Crystal; Space group; System; expt.; Method; Result
trigonal Ba3CdTa2O9; P-3m1; hole carriers; -; HSE06 + SOC; "S at carrier concentration 1e+18 cm⁻³ and T = 900 K 859 uV/K; S at carrier concentration 1e+19 cm⁻³ and T = 900 K 661 uV/K; S at carrier concentration 1e+20 cm⁻³ and T = 900 K 463 uV/K; S at carrier concentration 1e+21 cm⁻³ and T = 900 K 266 uV/K"
tetragonal YCo2Rh2B4; P42mc; -; -; r2SCAN; "Y-site Vzz -4.98 ×10²¹ V/m²; EFG asymmetry parameter η at the Y site 0.54; Co-site Vzz -1.65 ×10²¹ V/m²; EFG asymmetry parameter η at the Co site 0.05; Co quadrupolar coupling magnitude 16.7 MHz; highest-frequency Co NQR line 3.58 MHz"
hexagonal YHSe; P-6m2; -; -; r2SCAN; highest LO frequency of the IR-active modes 1190 cm-1
monoclinic LiCeO2; P21/c; -; -; r2SCAN+U and HSE06; highest LO frequency of the IR-active modes 665 cm-1
monoclinic ZnSeO3·H2O; P21/c; -; formation enthalpy = -931.01 kJ/mol for ZnSeO3(H2O), or -1.2062 eV/atom (single crystal, 298 K, solution calorimetry); r2SCAN+rVV10; heat of formation -1.17 eV/atom
cubic ZnTe; F-43m; silicon interstitial migration, zinc-blende, neutral charge state; -; r2SCAN; barrier to long-range migration in three dimensions 0.70 eV
tetragonal ScNi2Au; P4/mmm; -; -; r2SCAN; DOS at EF 0.20 per eV per atom
orthorhombic ZrNbFe; Amm2; -; -; r2SCAN; ρλ product along the least favorable axis 84.8 ×10⁻¹⁶ Ω m²
Y6PtZn5; Cmmm; -; -; r2SCAN; "Fermi-level density of states g(EF) in the presence of SOC 0.68 per eV per atom; spin-orbit-corrected cohesive energy E_coh 3.63 eV/atom"
cubic HfRh3B; Pm-3m; -; -; PBEsol; "GH 114.2 GPa; Young's modulus (Voigt–Reuss–Hill average) 296.9 GPa; C11 448.9 GPa; C12 148.1 GPa; C44 94.80 GPa; νH 0.301"
rhombohedral BaCa2MgZn4; R-3m; -; -; r2SCAN; "L* 85; CIELAB a* -2; CIE 1976 b* coordinate 8; chroma C* 8"
CaMg30FeO32; P4/mmm; -; -; r2SCAN+U; compression modulus 164 GPa
tetragonal MgHg2CdTe4; I-42m; conduction electrons; -; HSE06 + SOC; "S at carrier concentration 1e+18 cm⁻³ and T = 300 K -182 uV/K; S at carrier concentration 1e+19 cm⁻³ and T = 300 K -58 uV/K"
monoclinic Mg3AuBi; P21/m; -; -; r2SCAN; "Au 5d PDOS at EF (states/eV/Au atom) 0.044; Bi 6s PDOS at EF (states/eV/Bi atom) 0.021; Bi 6p PDOS at EF (states/eV/Bi atom) 0.22"
monoclinic Ga3PTe3; Cc; temperature: 900, bands: hse06, carriers: holes, doping: 19; -; AMSET without the carriers' screening of phonons (r2SCAN's bands fitted to HSE06's, with spin-orbit coupling); AMSET thermopower at 900 K for 10¹⁹ cm⁻³ hole doping 371 uV/K
tetragonal Ti4In5Al; P4/m; -; -; r2SCAN; mean atomic volume 19.2 Å³ per atom